DFT results

When Ta4Mo2C3 in P3m1 is calculated with HISS+SOC, the cell volume V (9 atoms) is 117.8 Å³.
We ran r2SCAN meta-GGA on TaCoRhZn in F4̄3m and found that its conventional cell volume (Z = 4) is 221.8 Å³ and its volume per atom is 13.86 Å³.
We ran r²SCANh on Heusler Co₂FeGa and found that its cell volume V is 183.0 Å³ and its number of formula units Z is 4.
When Y₄SiGeS₂ in I4̄m2 is calculated with DFT (PBEsol), the cell volume is 357.6 Å³ and the number of formula units Z is 2.